FeInO (P4/mmm)
functional: r2SCAN+rVV10
iron electric field gradient (V_zz): 7.19 ×10²¹ V/m²
asymmetry parameter η of the Fe EFG tensor: 0.01
indium electric field gradient (V_zz): 13.6 ×10²¹ V/m²
asymmetry parameter η of the In EFG tensor: 0.03
In quadrupolar coupling magnitude: 254 MHz
highest ν_NQR(In): 42.3 MHz

BiAsSe₃ (#160), at 2 GPa
functional: sX-LDA
calculated lowest direct band-gap energy E_dir: 0.392 eV

Hf₆NiSb₂(101̄0) (#189), terminated by Hf over Sb
functional: r2SCAN meta-GGA
out-of-plane displacement of outer hafnium atoms (positive away from the slab centre): -0.30 angstrom

NiMo₃S₄ (#2)
functional: HSE06 hybrid DFT
max. abs. magnetic moment per Ni atom (within atomic spheres): 1.07 μ_B